RhSn in P63/mmc was studied in DFT-r2SCAN, where its elastic stiffness constant C11 equals 178 GPa, its elastic stiffness constant C12 equals 140 GPa, its elastic stiffness constant C13 equals 111 GPa, its elastic stiffness constant C33 equals 252 GPa and its elastic stiffness constant C44 equals 97.7 GPa.
Within DFT-HSE06, orthorhombic TlBi3O4Br2 in Amm2 is found to have a calculated VBM–CBM gap of 2.3 eV.
Within DFT-r2SCAN, monoclinic Ba2Zn(BO3)2 in C2/m is found to have a frequency of the strongest IR mode of 1192 cm-1, an absolute infrared intensity of the most intense band of 2664 km/mol, a ΣI_IR of 8195 km/mol and a maximum polar-mode LO frequency ωLO of 1331 cm-1.
Within r²SCAN+rVV10 with HSE06 band edges, a trigonal La2O3(0001)/cubic HfO2(111) heterostructure is found to have a valence band discontinuity ΔEv (positive if higher in La2O3) of 0.990 eV and a conduction band discontinuity ΔEc (positive if higher in La2O3) of 0.832 eV.